Simulation summary

Calculations on Sc2S2Se [R-3m] with HSEsol yield a theoretical bandgap energy of 2.59 eV.

Calculations on ZrCl4 [P2/c] with HSEsol yield a theoretical bandgap energy of 5.04 eV.

With HISS, we obtain for the (10-11) surface of Ca2SF2 [P-3m1] (9.0 Å film) a theoretical bandgap energy of 1.96 eV.

Calculations on CaSeO3 [P21/c] (-0.75% biaxial strain in the (010) plane) with r2SCANh yield a theoretical bandgap energy of 5.58 eV.

With HSE06+D3, we obtain for zinc-blende AlAs [F-43m] a theoretical bandgap energy of 2.04 eV. Experimentally, it has a band gap of 2.16 eV (cubic, indirect).

Calculations on MgLa2Y [P4mm, #99] (-1.6% biaxial strain in the (001) plane) with r²SCAN yield a theoretical bandgap energy of 0.00 eV.

Calculations on rutile-type CoF2 with B3LYP yield a theoretical bandgap energy of 4.76 eV.

With HSE, we obtain for FrZnAmSe3 [Cmcm, #63] a theoretical bandgap energy of 1.08 eV.

With GGA-PBEsol, we obtain for Zr6PdSn [P3, #143] a theoretical bandgap energy of 0.00 eV.

With HSE, we obtain for K2BeF4 [Pnma, #62] a theoretical bandgap energy of 9.45 eV.

With HSE, we obtain for Cs2RbPuF6 [Fm-3m, #225] a theoretical bandgap energy of 3.21 eV.

With HISS, we obtain for FeMn4 [I4/m, #87] (at 12 GPa) (remark: doubtful: the run may have ended in a false, metastable or unconverged electronic or spin state) a theoretical bandgap energy of 0.00 eV.

Calculations on CoInGa2(BO3)4 [R-3, #148] with HSE yield a theoretical bandgap energy of 4.33 eV.

With HSE, we obtain for In2CTe [I-42d, #122] a theoretical bandgap energy of 1.06 eV.

With HSE, we obtain for Ca2Pd4BiSb3 [P-4m2] a theoretical bandgap energy of 0.00 eV.

Calculations on EuFCl [P4/nmm, #129] (+2% uniaxial strain along [001]) with HSE yield a theoretical bandgap energy of 2.61 eV.